Simulation summary

crystal, space group, method, result, experiment
GeSiO4, I-4, r2SCAN, ΔE_hull 50 meV atom⁻¹; crystal binding energy relative to isolated atoms 5.69 eV per atom; calculated density 2.98 g/cm³, -
RbNiPuS3, #63, r2SCAN, ΔE_hull 0.0 meV atom⁻¹; crystal binding energy relative to isolated atoms 4.41 eV per atom; calculated density 5.40 g/cm³; SOC-corrected formation energy -1.493 eV per atom, -
Li2ZnN2H2, #60, r2SCAN, ΔE_hull 0.0 meV atom⁻¹; crystal binding energy relative to isolated atoms 3.19 eV per atom; calculated density 3.06 g/cm³, -
Cs2GeSiTe4, #70, r2SCAN+rVV10, ΔE_hull 74 meV atom⁻¹; crystal binding energy relative to isolated atoms 3.14 eV per atom; calculated density 4.39 g/cm³; SOC-corrected formation energy -0.580 eV per atom, -
FeAsTe, #4, r2SCAN, ΔE_hull 78 meV atom⁻¹; crystal binding energy relative to isolated atoms 3.31 eV per atom; calculated density 7.95 g/cm³; SOC-corrected formation energy -0.033 eV per atom, "FeAsTe (arsenopyrite type, P21/c): density 7.98 g/cm³ (298 K, X-ray density)"
Li2PaNpO6, #148, r2SCAN, ΔE_hull 68 meV atom⁻¹; crystal binding energy relative to isolated atoms 6.26 eV per atom; calculated density 7.43 g/cm³; SOC-corrected formation energy -3.173 eV per atom, -
BaLa2Se4, #63, r2SCAN+rVV10, ΔE_hull 39 meV atom⁻¹; crystal binding energy relative to isolated atoms 5.41 eV per atom; calculated density 5.35 g/cm³, -
HgNp2Cl6, #12, r2SCAN+rVV10, ΔE_hull 210 meV atom⁻¹; crystal binding energy relative to isolated atoms 4.09 eV per atom; calculated density 5.03 g/cm³; SOC-corrected formation energy -1.940 eV per atom, -